MgBe2S3 in Cc, (010) surface, 16.4 Å film / HLE17 / surface electron affinity: 3.11 eV
(11-20)-oriented O<sub>6</sub>Pd<sub>2</sub>Zr surface in P-31m, film thickness 5.1 Å / r2SCAN / surface electron affinity: 6.31 eV
Mo<sub>2</sub>SSe<sub>3</sub> in Pmc2<sub>1</sub>, 2D sheet, 2 layers thick / r2SCAN (remark: doubtful) / surface electron affinity: 4.42 eV
(011)-oriented AsCs<sub>3</sub>Se<sub>4</sub> surface in Pnma, terminated by half a layer of Se, with Se beneath, from the bulk band edges / HSE06 / surface electron affinity: 3.04 eV
(01-1)-oriented C<sub>18</sub>H<sub>16</sub>CdN<sub>14</sub>O<sub>2</sub> surface in P-1, H<sub>2</sub>N-terminated, with HN beneath, from the bulk band edges / HSE06 / surface electron affinity: 2.43 eV
(11-1)-oriented Au<sub>2</sub>MgO<sub>4</sub>Pt surface in P2/m, terminated by 2 O, with MgPtAu<sub>2</sub> beneath, from the bulk band edges / r2SCAN / surface electron affinity: 5.08 eV
(10-11)-oriented β-molybdenum disilicide surface, terminated by half a layer of Si, with Si beneath, from the bulk band edges / r2SCAN / surface electron affinity: 4.22 eV
Ga<sub>5</sub>InSe<sub>3</sub>Te<sub>3</sub>, neutral selenium-on-tellurium antisite (SeTe) (site 1 of 3) in a sheet, supercell size: 36 atoms / r2SCAN / electron affinity: 3.56 eV
(010)-oriented F<sub>4</sub>NO<sub>3</sub>RbTe surface in P-1, F-terminated, with F and O beneath, from the bulk band edges / HSE06 / surface electron affinity: 3.08 eV
Ga3 S1 Se1 Te1, Al_{Ga} defect (next to 1 Ga and 3 Se) in a sheet, 1 in 18 / HISS+SOC (remark: doubtful) / electron affinity: 3.33 eV
MgSnP2 in I-42d, (101) surface, ending in half a plane of P over Mg, P and Sn, from the bulk band edges / r2SCAN / surface electron affinity: 3.19 eV
SrBi6O4(PO4)4 in P-1, (001) surface, ending in Bi over O, from the bulk band edges / r2SCAN / surface electron affinity: 1.92 eV
At<sub>2</sub>Sn, 2D sheet, two monolayers in the same orientation, astatine above astatine / LDA+SOC / electron affinity: 4.20 eV
(100)-oriented F<sub>4</sub>LaRb surface in Pnma, terminated by half a layer of F, with F beneath, from the bulk band edges / r2SCAN / surface electron affinity: 1.34 eV
(110)-oriented AlNbO<sub>5</sub>Sr surface in C2/c, Sr-terminated, with O beneath, from the bulk band edges / r2SCAN / surface electron affinity: 0.63 eV
(0001)-oriented CaIn<sub>2</sub>P<sub>2</sub> surface in P6<sub>3</sub>/mmc, In-terminated, with P beneath, from the bulk band edges / HSE06 / surface electron affinity: 3.33 eV